## PdK2H6 (Fm-3m)
r2SCAN meta-GGA results
energy above the convex hull: 0.0 meV per atom
energy of cohesion: 2.50 eV per atom
mass density: 2.35 g cm⁻³

## Cr5Mo (C2/m)
DFT (PBEsol) results
lowest q = 0 optical phonon frequency ν_opt (minus sign if imaginary): 170.7 cm⁻¹

## RhLaBa2O6 (C2/m)
r2SCAN meta-GGA results
magnetic moment per atom: 0.20 μ_B/atom

## NbS2 contact to 1L HfS2
r2SCAN+rVV10 results
rigid work of separation: 0.258 J/m^2
interfacial separation d_int: 3.265 Å
contact work function: 6.291 eV
change in E_vac after adding the 2D layer: -0.122 eV

## MgZnTi2O6 (R3)
r2SCAN meta-GGA results
ε(0): 21.3

## Li2TeO3 (C2/c), p-type conduction
r2SCAN + spin-orbit coupling results
thermoelectric power (TEP) at 900 K with doping of 1e+18 per cubic centimetre: 792 uV/K
thermoelectric power (TEP) at 900 K with doping of 1e+19 per cubic centimetre: 594 uV/K
thermoelectric power (TEP) at 900 K with doping of 1e+20 per cubic centimetre: 395 uV/K
thermoelectric power (TEP) at 900 K with doping of 1e+21 per cubic centimetre: 196 uV/K

## Bi12GeO20(110) (I23)/KNdTe2(10-14) (R-3m)
r2SCAN+rVV10 results
work of separation W_sep: 0.65 J/m^2
shortest interatomic distance across the interface: 2.27 Å
dipole-induced potential shift at the interface: -0.74 eV

## BeZnSnSiAs4 (I-4)
PET-MAD-S 1.6+D3(BJ) (machine-learned potential) results
elastic-constant Debye temperature T_D: 350.6 K

## Nb4GeC2N (P-6m2)
r2SCAN meta-GGA results
ω_p: 5.22 eV
Fermi velocity v_F (rms): 5.71 ×10⁵ m/s
bulk resistivity × electron mean free path: 10.8 ×10⁻¹⁶ Ω m²
ω_p,min: 3.70 eV
largest principal value of ω_p: 5.83 eV
resistivity–mean free path product along the best axis: 9.00 ×10⁻¹⁶ Ω m²

## CoNiO3 (P-1)
r2SCAN+U results
stiffness matrix element C24: 7.1 GPa
stiffness matrix element C25: 0.2 GPa
stiffness matrix element C26: 1.0 GPa
stiffness matrix element C34: 1.9 GPa
stiffness matrix element C35: -2.9 GPa
stiffness matrix element C36: -1.6 GPa

## xenotime-type ScAsO4, temperature: 300 K
r2SCAN meta-GGA results
phonon frequency below which 50% of the heat is carried for a grain size of 100 nm: 128 cm⁻¹
phonon frequency below which 90% of the heat is carried for a grain size of 100 nm: 290 cm⁻¹

## Hf3C2 (Fddd)
r2SCAN meta-GGA results
atomic volume: 14.9 A^3/atom

## MoxW1−xSe2 (x = 0.25)/MoSSe van der Waals heterostructure
HSE06 with r2SCAN's spin-orbit shift results
computed E_g(MoSSe): 1.94 eV
computed E_g(Mo0.25W0.75Se2): 1.74 eV

## VRuRh (P63/mmc)
r2SCAN meta-GGA results
magnetic moment per atom: 0.00 μ_B/atom

## Bi2SrO4 (C2/m), Pb atom occupying a Bi lattice site, atomic position 4i: 0.42, 0, 0.73
r2SCAN+rVV10 with HSE06 band edges results
zero-phonon transition energy for electron capture by the q = 0 defect: 2.52 eV
lattice relaxation energy for electron capture by the 0 charge state: 0.72 eV
mean phonon energy of the q → q − 1 electron-capture transition with q = 0: 41 meV
lower bound to the Huang-Rhys S factor for electron capture at a centre in charge state 0: 17.5
classical energy barrier to non-radiative electron capture by the defect in charge state 0: 1.13 eV
PL band maximum ħω_max for radiative capture of a CBM electron in charge state 0: 1.80 eV

## YLiSiO4 (P21/c), conduction-band electrons
r2SCAN + spin-orbit coupling results
maximum PF/τ at room temperature: 3.2 ×10¹⁰ W/(m K² s)
maximum PF/τ at 600 K: 8.4 ×10¹⁰ W/(m K² s)
maximum PF/τ at 900 K: 13 ×10¹⁰ W/(m K² s)